DFT results

Within HSE06, CuLaS2 in No. 156 (sheared by +2.25% between the [0001] and [1-100] axes) is found to have a minimum optical phonon frequency ω_min at the Γ point (imaginary modes negative) of 43.30 cm-1.

Within r2SCAN, Zn4S3Se in R3m is found to have a minimum optical phonon frequency ω_min at the Γ point (imaginary modes negative) of 49.93 cm-1, an isotropic average of the lattice thermal conductivity tensor at room temperature of 17.99 W/mK, a lattice thermal conductivity perpendicular to the c axis at room temperature of 19.48 W/mK and a directionally averaged lattice thermal conductivity at room temperature without isotope scattering of 18.95 W/mK.

Within PBEsol, MoReP2 in No. 194 is found to have a minimum optical phonon frequency ω_min at the Γ point (imaginary modes negative) of 83.60 cm-1.

CsMgSb in P4/nmm was studied in r2SCAN, where its minimum optical phonon frequency ω_min at the Γ point (imaginary modes negative) equals 52.00 cm-1, its isotropic average of the lattice thermal conductivity tensor at room temperature equals 2.207 W/mK, its lattice thermal conductivity perpendicular to the c axis at room temperature equals 2.890 W/mK, its c-axis lattice thermal conductivity at room temperature equals 0.842 W/mK and its directionally averaged lattice thermal conductivity at room temperature without isotope scattering equals 2.234 W/mK.